Calculated properties

Q: What does PBE+U give for Ca2Cu2CrO5 (Cmmm, #65)?
A: The total spin moment per formula unit is 0.00 μB.

Q: What does PBEsol+SOC give for TaVGe (P-62m, #189)?
A: The total magnetic moment per formula unit is 1.04 μB.

Q: What does HSE12s give for Zr2TiCu3 (P4/mmm) (remark: another spin order may be lower)?
A: The net moment is 3.11 μB/formula unit.

Q: What does DFT-PBEsol give for MnCoGe (I4mm, #107) (remark: another spin order may be lower)?
A: The total magnetic moment per formula unit is 2.94 μB.

Task: estimate the HISS result for MnFeCo2Pt6 (P21/m, #11) (remark: not the ground state).
Answer: total magnetic moment 14.51 μB per formula unit

Task: estimate the OFR2 result for FeCo4Ga5 (P4/mmm) (remark: other calculations of this phase find no net moment).
Answer: total spin moment 1.90 μB per formula unit

Q: What does DFT-r2SCAN give for Li4RhF7 (F-43m, #216)?
A: The magnetic moment is 0.00 μB per formula unit.

Q: What does DFT-r2SCAN give for NaSrMn2F7 (Imma, #74)?
A: The total spin moment is 0.00 μB/formula unit.